DFT results

| compound | symmetry | functional | CIE 1976 lightness | CIE a* | b* (CIELAB color) | C* |
|---|---|---|---|---|---|---|
| W-Rh-Pt compound WRh2Pt | Amm2 | r2SCAN meta-GGA | 83 | 1 | -3 | 3 |